First-principles data

[r2SCAN+rVV10 with HSE06 band edges] hexagonal Na3Sb(0001)/cubic SiC2N4(111): ΔE_v (Na3Sb relative to SiC2N4) = 3.45 eV, ΔE_c (Na3Sb relative to SiC2N4) = -1.23 eV
[r2SCAN+rVV10] tetragonal TlS (I4/mcm), (301) surface, ending in S over 2 Tl, from the bulk band edges: E_vac − E_VBM = 4.82 eV
[r2SCAN+U] FeSn(BO3)2 (R-3): enthalpy of formation = -2.26 eV per atom
[r2SCAN+rVV10] a-Sn0.57Zn0.2Ga0.14Al0.09O1.685 (remark: a learned potential made the glass; this method failed its lab check; its conductivities tend to be low): diffuson thermal conductivity (Allen-Feldman) at 300 K = 0.791 W/m·K, thermal diffusivity D at T = 300 K = 0.317 mm²/s
[r2SCAN+U] Nb4VO12 (P1): vanadium site moment = 0.76 μ_B
[r2SCAN] BaMg2P2O8 (R-3): lowest Γ-point phonon frequency excluding acoustic modes (imaginary reported as negative) = 90.56 cm-1, mean phonon thermal conductivity κ_ph at a temperature of 300 K = 4.709 W/m·K, 300 K lattice thermal conductivity (LTC) transverse to the c axis = 6.009 W/m·K, lattice thermal conductivity κ_L along c at 300 K = 2.109 W/m·K, directionally averaged lattice thermal conductivity at 300 K without isotope scattering = 4.756 W/m·K
[r2SCAN] Gd6IrO12 (11-20) (R-3), terminated by Gd over O: theoretical E_gap at the surface = 0.83 eV
[r2SCAN] Ag4Sn (I4/m): resistivity × MFP, worst axis = 13.9 ×10⁻¹⁶ Ω m²